Simulation summary

Crystal  Space group  Functional  Result
orthorhombic F2MgO2Sn  No. 29  r2SCAN, harmonic  top of the phonon spectrum by r2SCAN 766 cm⁻¹; lowest phonon among the waves that double the cell (negative if imaginary) by r2SCAN 55 cm⁻¹; ratio of the lowest phonon gap's upper edge to its lower (1 if there is no gap) by r2SCAN 1; root-mean-square displacement of Sn along one axis at 0 K by r2SCAN 0.03 Å; mean frequency of Sn's vibrations by r2SCAN 217 cm⁻¹; mean force constant of Sn by r2SCAN 454 N/m
orthorhombic BiCu3O6  No. 65  r2SCAN, harmonic  top of the phonon spectrum by r2SCAN 658 cm⁻¹; lowest phonon among the waves that double the cell (negative if imaginary) by r2SCAN 48 cm⁻¹; ratio of the lowest phonon gap's upper edge to its lower (1 if there is no gap) by r2SCAN 1; harmonic heat capacity per volume at 298 K by r2SCAN 2.966 MJ/(m³·K)
orthorhombic BBe2Co3  No. 65  r2SCAN, harmonic  top of the phonon spectrum by r2SCAN 577 cm⁻¹; lowest phonon among the waves that double the cell (negative if imaginary) by r2SCAN 116 cm⁻¹; ratio of the lowest phonon gap's upper edge to its lower (1 if there is no gap) by r2SCAN 1.06; harmonic heat capacity per volume at 298 K by r2SCAN 3.907 MJ/(m³·K)